First-principles data

HSE gives Ca3ZnV12O32 (calcium zinc vanadium oxide) (C2/m) a cell volume V (96 atoms) of 1254 Å³.

r²SCAN predicts that Mn2Fe3Co8Si3 (manganese iron cobalt silicide) (Pm-3m) has a cell volume V of 177.4 Å³ and a number of atoms in the cell of 16.

PET-MAD-S 1.6 (machine-learned potential) predicts that BaCaAg2P2 (barium calcium silver phosphide) (P-3m1) has a cell volume V of 140.2 Å³ and a number of formula units Z of 1.

GGA-PBEsol predicts that Ni2AgAu intermetallic (P2/m) has a cell volume V of 55.00 Å³, a number of formula units Z of 1 and a volume per atom of 13.75 Å³.

r²SCAN predicts that Pd5Al intermetallic (Pmmn) has a cell volume V (Z = 2) of 175.6 Å³.

r2SCAN+rVV10 predicts that ZnCdSn2P3As (P1) has a cell volume V of 195.1 Å³ and a number of formula units Z of 1.

PET-OMat-S+D3(BJ) (machine-learned potential) predicts that MnZn3Te4 (manganese zinc telluride) (P-42m) has a cell volume V (Z = 1) of 229.3 Å³.

r2SCAN+D3(BJ) gives Al4S4IClBr2 (P1) a cell volume V of 325.3 Å³ and a number of formula units Z of 1.

MACE-MPA-0 (machine-learned potential) predicts that InAlN2 (indium aluminum nitride) (P3m1) has a cell volume V (12 atoms) of 158.8 Å³ and a volume per atom of 13.23 Å³.

GGA-PBEsol predicts that 1T-Li2MnO2 has a cell volume V (Z = 1) of 45.52 Å³ and a volume per atom of 9.103 Å³.

r2SCAN+rVV10 gives GeO (Pmma) a cell volume V of 68.83 Å³ and a number of atoms in the cell of 4.

r²SCAN gives Ba3Mg4Si4 (barium magnesium silicide) (Immm) a cell volume V (Z = 2) of 571.8 Å³.

MACE-MPA-0 (machine-learned potential) gives Cu4AgIn (Cmmm) a cell volume V (12 atoms) of 174.9 Å³.

GGA-PBEsol gives W4CoAg intermetallic (R-3m) a cell volume V (hexagonal axes, 18 atoms) of 286.5 Å³.

rev-vdW-DF2 predicts that AlB3N2P2 (Pmm2) has a cell volume V of 104.4 Å³ and a number of formula units Z of 1.

GGA-PBEsol predicts that BiGaO3 (bismuth gallium oxide) (R3c) has a cell volume V (hexagonal axes) of 360.2 Å³ and a number of atoms in the cell of 30.

LDA gives HgCd3S3Te (P3m1) a cell volume V of 211.0 Å³ and a number of formula units Z of 1.

SevenNet-0 (machine-learned potential) predicts that TiIr3O8 (titanium iridium oxide) (Cmmm) has a cell volume V (24 atoms) of 263.8 Å³.

GGA-PBE predicts that CoPd2Ni intermetallic (P4/mmm) has a cell volume V of 53.10 Å³ and a number of atoms in the cell of 4.

r²SCAN predicts that MoAl3 (P63/mmc) has a cell volume V (Z = 2) of 119.3 Å³.

r²SCAN predicts that Li14Si3O13 (C2/c) has a cell volume V of 1108 Å³ and a number of atoms in the cell of 120.

PBEsol+D3(BJ) predicts that CdHgSSe (P3m1) has a cell volume V of 106.2 Å³ and a number of formula units Z of 1.

HSE gives Ag16Al7SbB8O32 (I-4) a cell volume V (Z = 2) of 1428 Å³.

GGA-PBEsol gives MoVSi (molybdenum vanadium silicide) (F-43m) a cell volume V (12 atoms) of 192.2 Å³ and a volume per atom of 16.02 Å³.

HISS predicts that BaSrTe2O6 (R-3) has a cell volume V (hexagonal axes, 30 atoms) of 580.1 Å³.

GGA-PBEsol gives Zr2Cu2Si2AsP (P4mm) a cell volume V of 122.1 Å³, a number of formula units Z of 1 and a volume per atom of 15.26 Å³.

LDA gives wolframite InNbO4 a cell volume V of 139.2 Å³, a number of atoms in the cell of 12 and a volume per atom of 11.60 Å³.

r2SCAN+SOC predicts that In2Te (R-3m) has a cell volume V (hexagonal axes) of 561.3 Å³, a number of formula units Z of 6 and a volume per atom of 31.19 Å³.

r²SCAN gives VMnAs (vanadium manganese arsenide) (P4/nmm) a cell volume V of 89.34 Å³, a number of atoms in the cell of 6 and a volume per atom of 14.89 Å³.

r2SCAN+rVV10 predicts that Hf2(PO4)2(SO4) (Pc) has a cell volume V (68 atoms) of 962.2 Å³.

EAM (force field) predicts that Fe2CoPd2Ni intermetallic (P4mm) has a cell volume V of 75.57 Å³ and a number of atoms in the cell of 6.

PET-OMAD-S (machine-learned potential) predicts that Cu5GaAl2 intermetallic (I4/mmm) has a cell volume V of 199.1 Å³ and a number of formula units Z of 2.